{"formula": "PtOF2", "sg": "Pca21, no. 29", "xc": "r2SCAN + spin-orbit coupling", "remark": "The undoped crystal's own electrons and holes change the coefficient by 10 μV/K or more up to 10¹⁸ per cm³ at 600 K and up to 10²⁰ at 900 K, and the second set's often at heavier doping and lower temperature too. Those values, of which some even have their sign reversed, hang on the gap, and on giving electrons and holes the same relaxation time. r2SCAN usually makes a gap too narrow. HSE06 gives these bands a gap of 2.24 eV; The holes are so heavy that they may hop rather than move in bands, which the calculation assumes", "intrinsic σ/τ along the a axis at 600 K [×10¹⁸ per Ω m s]": 0.0032, "intrinsic σ/τ along the a axis at 900 K [×10¹⁸ per Ω m s]": 0.083, "intrinsic b-axis conductivity normalised by the relaxation time τ at 600 K [×10¹⁸ per Ω m s]": 0.00067, "intrinsic b-axis conductivity normalised by the relaxation time τ at 900 K [×10¹⁸ per Ω m s]": 0.013, "intrinsic σ/τ along c at 600 K [×10¹⁸ per Ω m s]": 0.0032, "intrinsic σ/τ along c at 900 K [×10¹⁸ per Ω m s]": 0.083}
{"formula": "Ca2ScNbO6", "sg": "C2/m, no. 12", "xc": "r2SCAN meta-GGA", "electron effective mass mn* (density of states) [m_0]": 1.2, "conduction band effective density of states Nc at room temperature [cm^-3]": 3.4e+19, "splitting between the lowest and second-lowest conduction bands [eV]": 0.20, "effective mass of holes [m_0]": 2.3, "hole density-of-states effective mass [m_0]": 4.1, "hole effective density of states (Nv) at room temperature [cm^-3]": 2.1e+20}
{"formula": "Cu2HgGeSe2S2", "sg": "C2, no. 5", "xc": "r2SCAN meta-GGA", "remark": "the crystal is unstable", "energy cost of selenium loss to the elemental solid [eV per Se atom]": 0.14}
{"formula": "BiMg2AlO6", "sg": "R3", "xc": "r2SCAN meta-GGA", "most intense Raman peak [cm⁻¹]": 660, "percentage share of the strongest Raman line in the spectrum's area": 63, "absolute Raman scattering efficiency of the strongest line [×10⁻⁹ per cm per sr]": 1800, "total Raman efficiency S_tot [×10⁻⁹ per cm per sr]": 2900, "mean optical dielectric constant": 4.24}
{"formula": "Ta8W2Ru", "sg": "C2/m, no. 12", "xc": "r2SCAN meta-GGA", "color coordinate L*": 81, "a* value": 0.00, "CIE 1976 b* coordinate": 3, "C*ab": 3}
{"formula": "alpha-aluminum oxide", "case": "Al vacancy next to Y substituting for Al (V(Al)–Y(Al))", "xc": "r2SCAN meta-GGA", "remark": "the host may rearrange around Y_Al–v_Al(+3); Y_Al–v_Al(+2) can rearrange into a lower defect; the host may rearrange around Y_Al–v_Al(+2); Y_Al–v_Al can rearrange into a lower defect", "ε(+3/+2) − Ev [eV]": -0.56}
{"formula": "Y4Pd3Ga", "sg": "Pmm2", "xc": "r2SCAN meta-GGA", "volume-normalised absorption cross-section of a small spherical particle in water over 400–700 nm [μm²/μm³]": 24, "volume-normalised absorption cross-section of a small spherical particle in water over 700–1350 nm [μm²/μm³]": 5.9}
{"formula": "galaxite (manganese aluminum oxide)", "case": "600 K", "xc": "r2SCAN+U", "upper cut-off frequency enclosing 50% of the integrated spectral thermal conductivity κ(ω) [cm⁻¹]": 108, "upper cut-off frequency enclosing 90% of the integrated spectral thermal conductivity κ(ω) [cm⁻¹]": 342}
{"formula": "Y7B3", "sg": "Pmmm", "xc": "r2SCAN meta-GGA", "maximum local moment m_max [Bohr magnetons]": 0.24, "μ_0M_s [T]": 0.00, "magnitude of the spin polarisation of the Fermi-level density of states [%]": 2}
{"formula": "GaAl2P2As", "sg": "P3m1", "case": "+1.5% biaxial strain in the (0001) plane", "xc": "HSE06 hybrid DFT", "computed VBM–CBM gap [eV]": 2.1}
{"formula": "Sc4SeBr6", "sg": "Pbam, no. 55", "xc": "r2SCAN+rVV10", "NN Sc–Se separation [Å]": 2.54, "NN Sc–Br separation [Å]": 2.73}
{"formula": "Ca5MgTe6", "sg": "C2/m, no. 12", "case": "Mg antisite on the Ca site (Mg(Ca)), Wyckoff position 4h (0, 0.17, 0.5), at the chemical potential limit most favourable to the defect", "xc": "r2SCAN+rVV10 with HSE06 band edges", "defect formation energy at mid-gap [eV]": 0.15}
{"formula": "double perovskite Cs2NaBiF6", "case": "hole carriers", "xc": "HSE06 + spin-orbit coupling", "remark": "The holes are so heavy that they may hop rather than move in bands, which the calculation assumes", "Seebeck coefficient S at room temperature and doping concentration 1e+18 cm⁻³ [μV/K]": 802, "Seebeck coefficient S at room temperature and doping concentration 1e+19 cm⁻³ [μV/K]": 604, "Seebeck coefficient S at room temperature and doping concentration 1e+20 cm⁻³ [μV/K]": 405, "Seebeck coefficient S at room temperature and doping concentration 1e+21 cm⁻³ [μV/K]": 203}
{"formula": "Ra2MnBr6", "sg": "P21/c, no. 14", "xc": "HSE06 hybrid DFT", "max abs(m) in Mn atomic spheres [Bohr magnetons]": 4.54}
{"formula": "Sc3CoAu2", "sg": "P4/mmm, no. 123", "xc": "MGGAC", "net magnetization [Bohr magnetons per atom]": 0.1}
{"formula": "Li2CuMgF6", "sg": "P1, no. 1", "xc": "r2SCAN meta-GGA", "energy separation to the next valence band of the same spin [eV]": 0.97, "energy offset to the valence-band maximum of the other spin channel [eV]": 0.79}
{"formula": "warwickite MgGaO(BO3)", "xc": "GW (G0W0@r2SCAN)", "computed VBM–CBM gap [eV]": 6.5}
{"formula": "Ti3ZnN2", "sg": "P63/mmc", "xc": "DFT (PBEsol)", "frequency of the lowest Γ-point optical mode (negative values denote imaginary frequencies) [cm⁻¹]": 65.88, "phonon-limited in-plane resistivity ρab at room temperature [μΩ·cm]": 40.52, "phonon contribution to the c-axis resistivity at room temperature [μΩ·cm]": 45.40, "electron-phonon coupling strength λ": 0.358, "conduction-electron mean free path at room temperature [nm]": 6.724}
{"formula": "Na2LiOCl", "sg": "P4/mmm", "xc": "PET-MAD-S 1.6 (machine-learned potential)", "V/N [Å³/atom]": 16}
{"formula": "InGa7N8", "sg": "Cm", "case": "Si on Ga's site, site 4b at 0.25 0.25 0.5, in equilibrium with the phases into which the crystal would decompose", "xc": "r2SCAN with HSE06 band edges", "remark": "further charges may be stable", "defect formation energy at the valence band maximum (q = +1) [eV]": -1.77, "defect formation energy at the valence band maximum (q = 0) [eV]": 0.90}
{"formula": "MnScCl5", "sg": "C2/c, no. 15", "xc": "r2SCAN+U+rVV10", "E_above_hull [meV/atom]": 92, "D_calc [g/cm³]": 2.49}
{"formula": "MgTiPd2Sb2", "sg": "I-42d, no. 122", "xc": "r2SCAN meta-GGA", "EFG Vzz (Mg) [×10²¹ V/m²]": 0.081, "EFG asymmetry parameter η at the Mg site": 0.00, "magnitude of the Mg quadrupole coupling constant [MHz]": 0.389, "Mg NQR frequency ν_NQR (highest line) [MHz]": 0.117, "EFG Vzz (Ti) [×10²¹ V/m²]": -0.31, "EFG asymmetry parameter η at the Ti site": 0.00}
{"formula": "cesium europium bromide (CsEuBr3)", "sg": "Pnma, no. 62", "xc": "r2SCAN+rVV10", "magnitude of the Eu quadrupole coupling constant [MHz]": 25.8, "Eu NQR frequency ν_NQR (highest line) [MHz]": 7.01}
{"formula": "Sc2Rh2Zn", "sg": "Immm, no. 71", "xc": "r2SCAN meta-GGA", "volume-normalised absorption cross-section of a small spherical particle in water over 400–700 nm [μm²/μm³]": 14, "volume-normalised absorption cross-section of a small spherical particle in water over 700–1350 nm [μm²/μm³]": 6.5}